| compound | space group | functional | result |
|---|---|---|---|
| Sr2LaBiO6 | R-3 | DFT (r2SCAN) | zz component of the O electric-field-gradient tensor in its principal axis system 8.08 ×10²¹ V/m²; asymmetry parameter η of the O EFG tensor 0.29; magnitude of the O quadrupole coupling constant 5.00 MHz; highest O NQR frequency 1.48 MHz |
| CsReOF6 | P21/c | DFT (r2SCAN) | zz component of the Cs electric-field-gradient tensor in its principal axis system 3.70 ×10²¹ V/m²; asymmetry parameter η of the Cs EFG tensor 0.54; magnitude of the Cs quadrupole coupling constant 0.307 MHz; highest Cs NQR frequency 0.064 MHz; zz component of the Re electric-field-gradient tensor in its principal axis system -31.7 ×10²¹ V/m²; asymmetry parameter η of the Re EFG tensor 0.03 |
| Al2Ca5 | Ibam | DFT (r2SCAN) | zz component of the Al electric-field-gradient tensor in its principal axis system 0.22 ×10²¹ V/m²; asymmetry parameter η of the Al EFG tensor 0.48; magnitude of the Al quadrupole coupling constant 0.775 MHz; highest Al NQR frequency 0.223 MHz |
| Ca2GaNi3 | P63/mmc | DFT (r2SCAN) | zz component of the Ca electric-field-gradient tensor in its principal axis system 0.22 ×10²¹ V/m²; asymmetry parameter η of the Ca EFG tensor 0.00; magnitude of the Ca quadrupole coupling constant 0.215 MHz; highest Ca NQR frequency 0.046 MHz; zz component of the Ni electric-field-gradient tensor in its principal axis system -3.48 ×10²¹ V/m²; asymmetry parameter η of the Ni EFG tensor 0.37 |